Computed values

| crystal | symmetry | case | theory | remark | result |
|---|---|---|---|---|---|
| Nb3CTe3 | P2_1/m, #11 | - | HSE06 hybrid DFT | - | theoretical energy band gap 0.00 eV |
| Na2YNpSe4 | P2/m, #10 | - | r2SCAN+rVV10 | - | net spin moment 0.00 μB/atom |
| LiAlSiTe4 | Pm | (102) surface | r2SCAN meta-GGA | may be polar | surface energy σ 0.23 J/m2 |
| Zr9TiIn2 | P4/mmm | - | r2SCAN meta-GGA | - | plasma frequency 2.68 eV; RMS Fermi velocity 2.62 ×10⁵ m/s; ρ·λ 19.0 ×10⁻¹⁶ Ω m²; plasma frequency along the direction where it is lowest 2.37 eV; maximum plasma energy ħω_p 2.82 eV; ρ_0λ along the best axis 16.8 ×10⁻¹⁶ Ω m² |